Computed values

[r2SCAN+rVV10] TiSe2(0001) on a Sb2TeSe2(0001) substrate: minimum distance across the interface d_min = 3.58 Å